* BaTiN2 (space group P4/nmm): r²SCAN minimum direct band gap in r2SCAN (starting point of the model) 1.19 eV